First-principles data

compound & space group & theory & result \\
\hline
WPt & Pmma & EAM (force field) & volume of the conventional unit cell 67.01 Å³; number of formula units Z 2 \\
Yb$_{4}$H$_{4}$Br$_{3}$Cl & I4mm, no. 107 & r2SCAN meta-GGA & unit cell volume (24 atoms) 459.0 Å³ \\
iron arsenide & I4$_{1}$md, no. 109 & r2SCAN+rVV10 & unit-cell volume 116.9 Å³; number of atoms in the cell 8 \\
Na$_{2}$Be$_{4}$(B$_{2}$O$_{5}$)(BO$_{3}$)$_{2}$ & P1, no. 1 & PBE0 & volume of the conventional unit cell (Z = 8) 1613 Å³ \\
cubic perovskite BaNbO$_{3}$ & Pm$\bar{3}$m, no. 221 & SCAN & unit-cell volume 70.10 Å³; number of atoms in the cell 5 \\
Sr$_{4}$AgAuO$_{4}$F$_{2}$ & C2/m, no. 12 & HSE06 hybrid DFT & unit cell volume 466.1 Å³; number of formula units Z 2; volume per atom 19.42 Å³ \\
Ti$_{5}$W & Amm2, no. 38 & r2SCAN meta-GGA & volume of the conventional unit cell 202.4 Å³; number of formula units Z 2; volume per atom 16.87 Å³ \\
MoReC$_{2}$S$_{2}$ & P2/m, no. 10 & DFT-LDA & volume of the unit cell 82.12 Å³; number of atoms in the cell 6; volume per atom 13.69 Å³ \\
KAgSb$_{2}$S$_{4}$ & C2, no. 5 & DFT (PBE) & conventional cell volume 471.4 Å³; number of atoms in the cell 16 \\
U$_{4}$B$_{3}$C$_{5}$ & Pmm2, no. 25 & DFT (PBEsol) & cell volume V 135.3 Å³; number of formula units Z 1 \\
TaHf3Se2Te6 & P3m1 & rev-vdW-DF2 & unit-cell volume (12 atoms) 336.6 Å³ \\
H$_{3}$Cl$_{3}$O$_{2}$ & Cm, no. 8 & rev-vdW-DF2 & unit cell volume 274.9 Å³; number of formula units Z 2; volume per atom 17.18 Å³ \\
In$_{4}$NP$_{2}$Sb & P$\bar{4}$m2, no. 115 & DFT (PBEsol) & unit cell volume (8 atoms) 199.3 Å³ \\
Mg$_{3}$ZnGe$_{2}$O$_{8}$ & R$\bar{3}$m, no. 166 & vdW-DF-C09 & volume of the conventional unit cell (hexagonal axes) 434.1 Å³; number of atoms in the cell 42 \\
CrPS$_{3}$ & P31m, no. 157 & r2SCAN meta-GGA & unit-cell volume 198.8 Å³; number of atoms in the cell 10 \\
ZnSnO & P3m1 & r2SCAN+rVV10 & conventional cell volume (Z = 4) 201.8 Å³; volume per atom 16.82 Å³ \\
ZrWMo & Imma, no. 74 & r2SCAN meta-GGA & volume of the unit cell 220.6 Å³; number of formula units Z 4 \\
YMg2PO6 & R-3 & r2SCAN+rVV10 & conventional cell volume (hexagonal axes, Z = 3) 306.9 Å³ \\
Ta2Fe3Co & R-3m & r2SCAN meta-GGA & unit cell volume (hexagonal axes) 236.5 Å³; number of atoms in the cell 18 \\
BaSr$_{2}$Co$_{3}$O$_{6}$ & C2, no. 5 & revPBE & volume of the conventional unit cell 383.6 Å³; number of atoms in the cell 24 \\
SiSeS & P2/m, no. 10 & vdW-DF-C09 & unit cell volume 117.7 Å³; number of atoms in the cell 6 \\
Pt$_{2}$GeSi & Pmc2$_{1}$, no. 26 & DFT (PBE) & volume of the conventional unit cell 128.8 Å³; number of formula units Z 2; volume per atom 16.10 Å³ \\
Ta$_{3}$Nb$_{2}$N$_{5}$ & P$\bar{6}$m2, no. 187 & r2SCAN meta-GGA & cell volume 108.1 Å³; number of atoms in the cell 10; volume per atom 10.81 Å³ \\
Sr$_{2}$Cu$_{2}$O$_{5}$ & Pbam, no. 55 & r2SCAN meta-GGA & cell volume 220.8 Å³; number of atoms in the cell 18 \\
Ni$_{2}$Pt$_{2}$B & P6$_{3}$/mmc, no. 194 & r2SCAN meta-GGA & cell volume (10 atoms) 117.3 Å³; volume per atom 11.73 Å³ \\
Ca3AgZn2 & P4/mmm & r2SCAN meta-GGA & volume of the unit cell (6 atoms) 147.7 Å³ \\
CaGdAgS$_{3}$ & C2/m, no. 12 & r2SCAN+rVV10 & unit-cell volume (24 atoms) 530.9 Å³ \\
ZrMnAu & C2/m, no. 12 & DFT (PBEsol) & cell volume V (12 atoms) 205.9 Å³ \\
Zn$_{3}$Be$_{2}$S$_{4}$Se & I$\bar{4}$m2, no. 119 & r2SCAN meta-GGA & unit cell volume 360.3 Å³; number of atoms in the cell 20; volume per atom 18.02 Å³ \\
Sc$_{3}$Tl & Pm$\bar{3}$m, no. 221 & optPBE-vdW & volume of the conventional unit cell (Z = 1) 92.89 Å³ \\
RuPSe & P21/c & r2SCAN meta-GGA & unit cell volume 199.2 Å³; number of formula units Z 4 \\
TiCo$_{3}$Pt$_{5}$ & Imm2, no. 44 & SevenNet-l3i5 (machine-learned potential) & unit-cell volume (18 atoms) 254.1 Å³ \\